Computed values

Within r2SCAN meta-GGA, Ag8Fe [I4/mmm] (remark: not the ground state; doubtful: the run may have ended in a false, metastable or unconverged electronic or spin state) is found to have a DOS within ~0.2 eV of E$_F$ of 0.367 states/eV per atom and a DOS spin polarization near E$_F$ of -32.03 %.
Within HSE06 hybrid DFT, the Zr$_3$RuRh$_2$ (10$\bar{1}$0) surface [#164] (film thickness 4.0 Å) is found to have a DOS within ~0.2 eV of E$_F$ of 0.564 states/eV per atom.
Within HSE03, Pd$_5$Ge [#12] is found to have a DOS within ~0.2 eV of E$_F$ of 0.421 states/eV per atom.
the Heusler TiPd$_2$Sn (110) surface [#225] (film thickness 4.5 Å) was studied in GGA-PBEsol, where its DOS within ~0.2 eV of E$_F$ equals 1.166 states/eV per atom.
NbRh [Pmma] was studied in DFT-LDA, where its DOS within ~0.2 eV of E$_F$ equals 1.017 states/eV per atom and its average Fermi velocity equals 4.094 10⁵ m/s.
Within rVV10, NbSn2S6 [C2/m] is found to have a DOS within ~0.2 eV of E$_F$ of 0.272 states/eV per atom, a Voigt–Reuss–Hill shear modulus of 21.48 GPa, a Hill Young's modulus E$_H$ of 54.01 GPa and a ν$_{VRH}$ of 0.257.
Within optB88-vdW, Y2MgAl [P4/mmm] (on the lattice of Y2ZnAl) is found to have a DOS within ~0.2 eV of E$_F$ of 0.689 states/eV per atom and an average Fermi velocity of 2.828 10⁵ m/s.
RhCu$_7$ [#225] ((001) in-plane biaxial strain of +2%, no out-of-plane cell relaxation) was studied in GGA-PBEsol, where its DOS within ~0.2 eV of E$_F$ equals 0.469 states/eV per atom, its total energy per atom referenced to zero strain equals 9.667 meV per atom and its ⟨σ$_∥$⟩ (tension positive) equals 6.733 GPa.
HfTiSe2Te2 [P2/m] (+2% uniaxial strain along [010], other dimensions held) was studied in HSE06+D3(BJ), where its DOS within ~0.2 eV of E$_F$ equals 0.145 states/eV per atom, its total energy per atom referenced to zero strain equals 3.532 meV per atom and its tension-positive uniaxial stress equals 2.209 GPa.
YLu3Sb2Se2 [Cm] (on the lattice of YLu3Sb2Te2) was studied in r2SCAN meta-GGA, where its DOS within ~0.2 eV of E$_F$ equals 0.423 states/eV per atom.
Mg$_3$La [#139] was studied in HSE06 hybrid DFT, where its DOS within ~0.2 eV of E$_F$ equals 0.475 states/eV per atom.
Within DFT-LDA, Co$_6$BGa$_2$ [#189] (magnetic ordering: ferromagnetic) is found to have a DOS within ~0.2 eV of E$_F$ of 1.272 states/eV per atom, a DOS spin polarization near E$_F$ of -54.74 % and a max. atomic spin moment m$_s$ of 0.940 μ_B.
Within v2-sregTM, Mg$_2$Ni$_4$AsP$_3$ [#38] (applied [100]–[001] shear of +5.4%) is found to have a DOS within ~0.2 eV of E$_F$ of 0.435 states/eV per atom.
Within OFR2, Cu3SbSe4 [I-42m] (+2% uniaxial strain along [001], other dimensions held) is found to have a DOS within ~0.2 eV of E$_F$ of 0.346 states/eV per atom, a total energy per atom referenced to zero strain of 2.115 meV per atom and a tension-positive uniaxial stress of 1.726 GPa.
Within DFT-LDA, Zr$_2$VTiSi$_4$ [#6] is found to have a DOS within ~0.2 eV of E$_F$ of 0.542 states/eV per atom.
Ni$_3$Pd [#44] was studied in WC, where its DOS within ~0.2 eV of E$_F$ equals 1.937 states/eV per atom, its average Fermi velocity equals 1.935 10⁵ m/s, its DOS spin polarization near E$_F$ equals -82.43 % and its max. atomic spin moment m$_s$ equals 0.717 μ_B.
Within rVV10, Pt$_5$Zn [#12] is found to have a DOS within ~0.2 eV of E$_F$ of 0.958 states/eV per atom.
Within GGA-PBEsol, Ca3Ga2Ge2 [Immm] is found to have a DOS within ~0.2 eV of E$_F$ of 0.262 states/eV per atom, a Voigt–Reuss–Hill shear modulus of 37.85 GPa, a Hill Young's modulus E$_H$ of 91.34 GPa, a ν$_{VRH}$ of 0.207, a longitudinal sound speed in the polycrystalline material of 4.994 km s⁻¹ and an aggregate shear-wave velocity V$_S$ of 3.037 km s⁻¹.
ZrNi$_2$In$_5$ [#139] was studied in PBEsol+SOC, where its DOS within ~0.2 eV of E$_F$ equals 0.368 states/eV per atom.
Within HISS, BaNiGe2 [Cmcm] (on the lattice of BaNiSn2) is found to have a DOS within ~0.2 eV of E$_F$ of 0.440 states/eV per atom.
Within PBEsol+SOC, PdAu$_2$AgIn [#156] (at the lattice parameters of CoAu$_2$AgIn) is found to have a DOS within ~0.2 eV of E$_F$ of 0.346 states/eV per atom.
Within r2SCAN meta-GGA, Li2PdIn [F-43m] is found to have a DOS within ~0.2 eV of E$_F$ of 0.358 states/eV per atom and an average Fermi velocity of 9.251 10⁵ m/s.
Within MS0, Mn$_2$Pt$_5$Co [#156] ((0001) in-plane biaxial strain of +3%, no out-of-plane cell relaxation) is found to have a DOS within ~0.2 eV of E$_F$ of 0.731 states/eV per atom, a DOS spin polarization near E$_F$ of 27.87 % and a max. atomic spin moment m$_s$ of 4.048 μ_B.
Within r2SCAN meta-GGA, PtPd$_5$As [#123] ((001)-plane biaxial strain: +0.75%) is found to have a DOS within ~0.2 eV of E$_F$ of 0.618 states/eV per atom, a total energy per atom referenced to zero strain of 1.110 meV per atom and a ⟨σ$_∥$⟩ (tension positive) of 1.543 GPa.